Calculated properties

compound	symmetry	case	method	remark	formation energy [eV]
Ag₄Ba₂InSn₃	P4̄m2	neutral indium-on-barium antisite, supercell size: 30 atoms, reference: pure elements	GGA-PBEsol	-	2.8
In₂N₆Sc₃Y	P3m1	neutral yttrium-on-indium antisite (site 1 of 2), supercell size: 48 atoms, reference: pure elements	r2SCAN+D3(BJ)	-	-3.9
Sb₂Ti	I4/mcm	neutral antimony vacancy, μ_Sb at the Sb-rich limit	r²SCAN	-	2.2
CoFe₃Si₄	R3	neutral interstitial carbon, supercell size: 32 atoms, reference: pure elements	AM05	doubtful: it includes the strain energy of another functional's geometry	3.2